Computed values

NiPd5C2 (C2) was studied in r²SCAN+rVV10, where its unit cell volume equals 199.1 Å³ and its number of formula units Z equals 2.

MgZn3Te2SSe (Amm2) was studied in HSE06 hybrid DFT, where its conventional cell volume equals 416.2 Å³, its number of atoms in the cell equals 16 and its volume per atom equals 26.01 Å³.

alpha-quartz SiO2 was studied in DFT-LDA, where its cell volume V (9 atoms) equals 110.9 Å³.

Within WC, Cr2W (No. 69) is found to have a conventional cell volume (Z = 4) of 154.3 Å³ and a volume per atom of 12.86 Å³.

Within DFT-LDA, KRbCd2O3 (No. 166) is found to have a unit cell volume (hexagonal axes, Z = 3) of 523.8 Å³.

MnScSb2 (No. 164) was studied in HSE06 hybrid DFT, where its cell volume equals 96.99 Å³, its number of atoms in the cell equals 4 and its volume per atom equals 24.25 Å³.

Within vdW-DF2, InAl3N3P (Amm2) is found to have a conventional cell volume of 235.3 Å³ and a number of formula units Z of 2.

Within GGA-PBEsol, Hg2SeTe (No. 156) is found to have a cell volume of 124.0 Å³ and a number of formula units Z of 1.

Within rVV10, Zr3S2 (No. 139) is found to have a unit-cell volume of 198.5 Å³ and a number of formula units Z of 2.

Within PET-OMAD-S (machine-learned potential), ordered Sc4CNSe0.5S1.5 (No. 12) is found to have a unit cell volume (32 atoms) of 466.2 Å³.

Within GGA-PBEsol, La2Ir2Ni (No. 71) is found to have a unit cell volume of 203.5 Å³ and a number of atoms in the cell of 10.

Within SevenNet-0 (machine-learned potential), ordered Ga0.5In0.5N (No. 12) is found to have a unit cell volume of 185.9 Å³ and a number of atoms in the cell of 16.

D03 Mn3Si was studied in r2SCAN meta-GGA, where its unit cell volume equals 180.5 Å³, its number of formula units Z equals 4 and its volume per atom equals 11.28 Å³.

Within vdW-DF3-opt2, W3Te4 (No. 176) is found to have a unit cell volume of 335.2 Å³ and a number of atoms in the cell of 14.

Ta2NbN3 (No. 189) was studied in GGA-PBE, where its unit cell volume (6 atoms) equals 68.39 Å³.

Sr2Rh3Ga (No. 166) was studied in r2SCAN meta-GGA, where its unit cell volume (hexagonal axes) equals 344.2 Å³, its number of formula units Z equals 3 and its volume per atom equals 19.12 Å³.

Ca3ZrSn2O9 (Cmmm) was studied in MACE-MPA-0 (machine-learned potential), where its conventional cell volume (30 atoms) equals 414.9 Å³ and its volume per atom equals 13.83 Å³.

Within r2SCAN meta-GGA, BaSnF6 (No. 166) is found to have a unit cell volume (hexagonal axes, 24 atoms) of 363.1 Å³.

Within r2SCAN meta-GGA, Zr2N (P42/mnm) is found to have a conventional cell volume of 96.90 Å³ and a number of atoms in the cell of 6.

Within DFT-LDA, MgAlSb (No. 139) is found to have a conventional cell volume (12 atoms) of 258.0 Å³.

GaAlPSb (No. 156) was studied in GGA-PBEsol, where its cell volume equals 98.10 Å³ and its number of formula units Z equals 1.

Within GGA-PBEsol, Hf4Ta4Mn7Ru (No. 215) is found to have a conventional cell volume of 234.2 Å³ and a number of atoms in the cell of 16.

Co3Ni3Al5Ge (No. 35) was studied in MACE-MPA-0 (machine-learned potential), where its volume of the conventional unit cell equals 284.5 Å³, its number of formula units Z equals 2 and its volume per atom equals 11.86 Å³.

Within GGA-PBEsol, Ni3S (No. 63) is found to have a unit-cell volume of 179.9 Å³, a number of atoms in the cell of 16 and a volume per atom of 11.24 Å³.

Within r2SCAN meta-GGA, Sr4ThN4 (No. 12) is found to have a cell volume V (Z = 2) of 385.2 Å³ and a volume per atom of 21.40 Å³.

SnGeS2 (R3m) was studied in GGA-PBE, where its unit cell volume (hexagonal axes) equals 276.9 Å³ and its number of formula units Z equals 3.

Within GGA-PBE, RuN2 (Pnnm) is found to have a unit-cell volume of 54.60 Å³, a number of formula units Z of 2 and a volume per atom of 9.100 Å³.

Within AM05, SrO2 (No. 139) is found to have a cell volume V of 83.16 Å³ and a number of formula units Z of 2.

Ti2N2O (Cmc21) was studied in DFT-LDA, where its unit-cell volume (20 atoms) equals 316.3 Å³ and its volume per atom equals 15.82 Å³.

Within MACE-MPA-0 (machine-learned potential), CaCu3Si3GeO12 (R-3) is found to have a cell volume (hexagonal axes) of 541.2 Å³ and a number of formula units Z of 3.

Ba3Sr2Ca2 (No. 12) was studied in r2SCAN meta-GGA, where its conventional cell volume (Z = 2) equals 787.9 Å³ and its volume per atom equals 56.28 Å³.

C2Cl4N3Bi (No. 63) was studied in DFT-LDA, where its volume of the unit cell equals 757.0 Å³ and its number of atoms in the cell equals 40.